Compound  Symmetry  System  Functional  Remark  Result
Cu3Ni4ZrO12  Im-3  -  r²SCAN  -  bulk elastic modulus 237 GPa
spinel Y2CdSe4  -  (311) face  r2SCAN+rVV10  -  specific surface energy 0.75 J/m^2
LT-TiPtGe  -  missing Ge atom (VGe), in the growth that favours it most  r2SCAN with HSE06 band edges  further charges may be stable  charge-state +1 formation energy (EF at the VB maximum) 2.80 eV; charge-state 0 formation energy (EF at the VB maximum) 3.35 eV; charge-state -1 formation energy (EF at the VB maximum) 3.95 eV; charge-state -2 formation energy (EF at the VB maximum) 4.88 eV; charge-state -3 formation energy (EF at the VB maximum) 5.94 eV; charge-state -4 formation energy (EF at the VB maximum) 7.11 eV
Y2Cu3GaGe4  P-4m2  -  r²SCAN  -  volume per atom 17.3 Å³/atom
ScTi2  P-62m  -  r²SCAN  -  product of resistivity and electron mean free path along the least favourable axis 33.3 ×10⁻¹⁶ Ω m²; charge-current spin polarization Pj 33 %
W2CoP3  C2/m  -  r²SCAN  -  G-modulus 109 GPa; Young's modulus 278 GPa; Poisson's ratio σ 0.27; D_calc 10.4 g cm⁻³; inverse volume compressibility 199 GPa; universal elastic anisotropy (AU) 0.76
TlMnVBr6  C2  -  HSE  -  magnitude of the largest Mn magnetic moment within atomic spheres 4.55 μ_B; magnitude of the largest V magnetic moment within atomic spheres 1.85 μ_B
Zr2NiPdCu2Ga2  P-4m2  -  r²SCAN  -  ε1 at 633 nm 3.9; ε2 at 633 nm 16
ordered Zr0.5Ti1.5Co  Cmcm  -  r²SCAN  -  d ln M/d ln V 5.93; inverse volume compressibility 140 GPa
TiTaNi14  P4/mmm  -  r²SCAN  -  product of resistivity and electron mean free path along the least favourable axis 22.8 ×10⁻¹⁶ Ω m²; charge-current spin polarization Pj 32 %
LaTh4N5  I4/m  -  r2SCAN+rVV10  -  D_calc 10.89 g cm⁻³; energy relative to competing phases 10 meV/atom; cohesive energy 7.14 eV per atom; density of states at the Fermi level 0.41 per eV per atom
Gd2GeO5  Pnma  -  r²SCAN  -  average Bader charge of Gd 2.19 e; average Bader charge of Ge 2.47 e; average Bader charge of O -1.37 e